We ran GGA-PBEsol on the (100) surface of ordered Ba0.5Sr0.5RuO3 (space group I-42m, no. 121) (8.3 Å film) (remark: doubtful) and found that its surface energy γ is 1.2 J m-2.
We ran r²SCAN on UCuBa2O6 (space group I4/m, no. 87) and found that its electron DOS mass m_de is 28 m₀, its 300 K effective density of conduction-band states N_C is 3.7e+21 cm⁻³, its ΔE to next CB (same spin) is 0.03 eV, its m_h is 1.5 m₀, its valence-band density-of-states effective mass is 4.3 m₀ and its effective density of states for holes at room temperature is 2.2e+20 cm⁻³.
We ran HSE on GdPmO2I2 (space group P4mm, no. 99) (remark: 4f levels left out) and found that its calculated direct band gap is 4.59 eV and its calculated band gap in the presence of spin-orbit coupling is 4.13 eV.
We ran MACE-MPA-0 (machine-learned potential) on Ga2ZnInBa (space group F222, no. 22) and found that its highest Γ-point phonon frequency of the simulation cell is 194.0 cm⁻¹.
When Co2SiP4O14 (space group C2/c, no. 15) is calculated with r2SCAN+U, the slope of E_g versus pressure is 3.0 meV/GPa, the calculated band gap volume deformation potential is -0.21 eV, the calculated volume deformation potential of the minimum direct band gap is -0.20 eV, the d(log moment)/d(log volume) is 0.01 and the bulk modulus of elasticity is 70.8 GPa.
We ran r2SCAN+rVV10 shifted to the HSE06 gap on BiAsTeSe2 (space group R3m, no. 160) and found that its n(0) is 4.89, its high-frequency relative permittivity is 23.9, its n at 589 nm is 6.80, its birefringence Δn at long wavelengths is 0.376, its birefringence value (Δn) at λ = 589 nm is 1.016 and its photon energy at which the direct absorption coefficient reaches 1 μm⁻¹ is 1.06 eV.
We ran r2SCAN+U on SnCrGaO6 (space group P4_2nm, no. 102) and found that its F_vib including zero-point energy at 50 K is 72 meV per atom, its F_vib including zero-point energy at 100 K is 71 meV per atom, its F_vib including zero-point energy at 200 K is 64 meV per atom, its F_vib including zero-point energy at 298 K is 50 meV per atom, its F_vib including zero-point energy at 600 K is -28 meV per atom and its F_vib including zero-point energy at 1000 K is -185 meV per atom.
We ran r²SCAN on ZrCu2BaS4 (space group I222, no. 23) (remark: without LO-TO splitting) and found that its highest Γ-point phonon frequency is 365 cm⁻¹.